DFT results

YMgTl in P6̄2m, No. 189 by r²SCAN -> N(E_F) 0.10 per eV per atom
LaRu₂Si₂N in I4/mmm, No. 139 by r²SCAN -> N(E_F) 0.22 per eV per atom
SrPdSn₃ in I4mm, No. 107 by r²SCAN -> N(E_F) 0.36 per eV per atom
Hf2TiTe4 in C2/m by r2SCAN+rVV10 -> N(E_F) 0.54 per eV per atom
Ta₄V₂Ga₃C₃ in C2/c, No. 15 by r²SCAN -> N(E_F) 0.48 per eV per atom
V₃Mo in Fm3̄m, No. 225 by r²SCAN -> N(E_F) 1.31 per eV per atom
Rh2ZnSn in P4/mmm by r²SCAN -> N(E_F) 0.30 per eV per atom
Ta₃Ir₅ in Cmmm, No. 65 by r²SCAN -> N(E_F) 0.56 per eV per atom
YNi₃Sn₂ in P6̄2m, No. 189 by r²SCAN -> N(E_F) 0.61 per eV per atom
ScAl2Si in I4/mmm by r²SCAN -> N(E_F) 0.27 per eV per atom
Ca₃MnSc₃Se₈ in R3̄m, No. 166 by r²SCAN -> N(E_F) 0.24 per eV per atom
Ba5Rh2O9 in P321 by r²SCAN -> N(E_F) 0.40 per eV per atom
Sc₂Mg₂Hf in I4/mmm, No. 139 by r²SCAN -> N(E_F) 0.73 per eV per atom
ScTa₄C₅ in R3̄m, No. 166 by r²SCAN -> N(E_F) 0.26 per eV per atom
Mn3Ni in Fm-3m by r²SCAN -> N(E_F) 0.69 per eV per atom
V₃Rh₃Pt₂ in Immm, No. 71 by r²SCAN -> N(E_F) 0.65 per eV per atom
MoCrNi₆ in Fmmm, No. 69 by r²SCAN -> N(E_F) 0.89 per eV per atom
Zr₂Nb₂Pd in I4/mmm, No. 139 by r²SCAN -> N(E_F) 0.87 per eV per atom
VMnAl2 in F-43m by r²SCAN -> N(E_F) 0.48 per eV per atom
Zr₃Ni₂Pd₂Sb₄ in Pm, No. 6 by r²SCAN -> N(E_F) 0.29 per eV per atom
SrMg₄AgZn₂ in R3̄m, No. 166 by r²SCAN -> N(E_F) 0.42 per eV per atom
TiV2PtN in P4/mmm by r²SCAN -> N(E_F) 0.37 per eV per atom
Sr₂Pd₆ZnB in R3̄m, No. 166 by r²SCAN -> N(E_F) 0.28 per eV per atom
TlCr₂Br₆ in P3̄1m, No. 162 by r2SCAN+U+rVV10 -> N(E_F) 0.37 per eV per atom